formula; space group; functional; specific heat at constant volume at 298 K [J/g·K]
triclinic CuN2O6; P-1; r2SCAN+rVV10; 0.728